Calculated properties

Cu3 Ga2 Y1 (P63/mmc); r2SCAN meta-GGA; electrons per atom (filled shells, Y 4d) 2.1; band centre from the Fermi level (filled shells, Y 4d) -2.19 eV; electrons per atom (filled shells, Cu 3d) 9.7; band centre from the Fermi level (filled shells, Cu 3d) -3.37 eV; electrons per atom (filled shells, Ga 4s) 1.3; band centre from the Fermi level (filled shells, Ga 4s) -6.78 eV
Nb1 O6 Sn1 Ta1 (Cm); GGA-PBEsol; formation energy -2.44 eV/atom
La1 Si2 Sr1 (Cmcm); HSE06 hybrid DFT; lowest optical phonon at the zone centre (negative if imaginary) 79.07 cm⁻¹
Hg1 O7 P2 Pd1 (C2/c); r2SCAN meta-GGA; electron mass (at 9° from the normal to the ab plane) 1.0 m_e; electron mass (along b) 3.0 m_e; electron mass (at 9° from a) 3.3 m_e
Ga2 O9 Tb4 (P21/c); HSE06 hybrid DFT (remark: 4f levels left out); calculated least direct gap 5.22 eV
Ga1 Mn5 (Cmmm); DFT-LDA; magnetic moment 0.52 μB/atom
N6 Ti1 Zr5 (P-3m1); GGA-PBEsol; lowest optical phonon at the zone centre (negative if imaginary) 98.55 cm⁻¹; resistivity from phonons at 300 K (in the basal plane) 15.52 μΩ cm; resistivity from phonons at 300 K (along c) 15.18 μΩ cm; electron-phonon coupling constant λ 0.692; electrons' mean free path at 300 K 5.251 nm
PdAg (R-3m); r2SCAN meta-GGA; magnetic moment 0.00 μB/atom